First-principles data

| compound | space group | theory | result |
|---|---|---|---|
| PdCu | Cmcm | r2SCAN | unit cell volume 106.6 Å³; number of formula units Z 4 |
| Rb2Sr2(CO3)3 | I213 | r2SCAN | unit cell volume (64 atoms) 951.7 Å³ |
| ZrRuFeSi | F-43m | B1WC | unit cell volume (16 atoms) 217.0 Å³ |
| IrCoNiSi6 | I4mm | LDA | unit cell volume (Z = 2) 238.7 Å³ |
| NbW2MoS8 | Pmm2 | GFN1-xTB (tight binding) | unit cell volume (12 atoms) 203.8 Å³ |
| Cd2TeSe | P-4m2 | bond-order (force field) | unit cell volume (4 atoms) 122.5 Å³ |
| NaInTaCl6 | P-31c | r²SCAN+rVV10 | unit cell volume 511.9 Å³; number of formula units Z 2; volume per atom 28.44 Å³ |
| InAlAsSb | P3m1 | PBEsol | unit cell volume 114.4 Å³; number of formula units Z 1; volume per atom 28.59 Å³ |
| ZrNb5 | Cmmm | r2SCAN | unit cell volume (12 atoms) 225.5 Å³ |
| NaICl2 | P63/mmc | r²SCANh+SOC | unit cell volume (8 atoms) 255.0 Å³; volume per atom 31.88 Å³ |
| elpasolite Cs2NaYbBr6 | - | r²SCAN+rVV10 | unit cell volume (Z = 4) 1385 Å³ |
| La2NiZn | Amm2 | MS0 | unit cell volume 199.2 Å³; number of atoms in the cell 8 |
| NbTi3O8 | Pmm2 | MACE-MPA-0 (machine-learned potential) | unit cell volume (Z = 1) 217.1 Å³; volume per atom 18.09 Å³ |
| CsK2I3 | P-3m1 | r2SCAN | unit cell volume 294.5 Å³; number of formula units Z 1 |
| Ti3Rh | Cmcm | r2SCAN | unit cell volume (16 atoms) 251.2 Å³ |
| CuAgAsP3 | P21/c | r²SCAN+rVV10 | unit cell volume (24 atoms) 435.1 Å³; volume per atom 18.13 Å³ |